Computed values

vdW-DF3-opt2 run on HfSnPtSe6 [No. 146] finished: electron effective mass = 1.28 m_e
PET-OMat-S (machine-learned potential) run on TiMnCoSn [No. 216], +3% biaxial strain in the (001) plane finished: volume = 14.6 Å³/atom
r²SCAN run on NbFeB [Pnma] finished: mean Bader basin volume (Nb) = 12.5 Å³, mean Bader basin volume (Fe) = 10.8 Å³, mean Bader basin volume (B) = 10.5 Å³
r²SCAN run on NiRh2Al3 [P4/mmm] finished: field gradient Vzz (Ni) = 0.77 ×10²¹ V/m², field gradient's asymmetry (Ni) = 0.00, quadrupole coupling size (Ni) = 3.03 MHz, highest NQR line (Ni) = 1.52 MHz, field gradient Vzz (Rh) = 1.32 ×10²¹ V/m², field gradient's asymmetry (Rh) = 0.00
HSE06 run on C8H5F [No. 4] finished: calculated least direct gap = 4.59 eV, calculated band gap with spin-orbit coupling = 4.52 eV
r²SCAN+U run on BaCeCl4 [No. 15] finished: electrons per atom (filled shells, Ba 5p) = 5.7, band centre from the valence band top (filled shells, Ba 5p) = -15.43 eV, electrons per atom (filled shells, Ce 5d) = 1.5, band centre from the valence band top (filled shells, Ce 5d) = -4.19 eV, electrons per atom (filled shells, Ce 4f) = 1.3, band centre from the valence band top (filled shells, Ce 4f) = -0.99 eV
r²SCAN run on BaCuGe [P-6m2] finished: interband ε2 (0.5 eV) = 6.0, interband ε2 (0.75 eV) = 7.9, interband ε2 (1 eV) = 17, interband ε2 (1.25 eV) = 39, interband ε2 (1.5 eV) = 24, interband ε2 (2 eV) = 8.2
r²SCAN run on CaPd6Au2 [P42/mnm] finished: states at Fermi level with spin-orbit coupling = 0.77 per eV per atom
r²SCAN run on CrMn3P4 [No. 6] finished: magnetic moment = 0.00 μB/atom
r²SCAN run on Yb6TeO12 [No. 148] finished: volume = 12.9 Å³/atom
r²SCAN+U run on ZnCrP2O7 [No. 2], at 600 K finished: lattice thermal conductivity (a) = 1.8 W/(m K), lattice thermal conductivity (b) = 2.2 W/(m K), lattice thermal conductivity (c) = 1.4 W/(m K)
PBEsol run on U2PN2 [No. 164] finished: magnetic moment = 0.26 μB/atom
r²SCAN run on BaAuSn3 [No. 107], In substituting for Au, 1 in 5 (remark: doubtful) finished: substitution energy = 0.99 eV
r²SCAN+rVV10 run on Cmcm HfGe2(021) on C2 BaTi2O5(001) finished: shortest distance across = 2.02 Å, interface dipole = 2.56 eV
r²SCAN shifted to the HSE06 gap run on Li2EuGeSe3S [No. 8] finished: refractive index at 589 nm (at 25° from c) = 2.48, refractive index at 589 nm (at 64° from a) = 2.52, refractive index at 589 nm (along b) = 2.57
r²SCAN+rVV10 run on La3TeS2 [No. 164] finished: reflectance (450 nm) = 17 %, reflectance (550 nm) = 15 %, reflectance (633 nm) = 45 %, reflectance (650 nm) = 51 %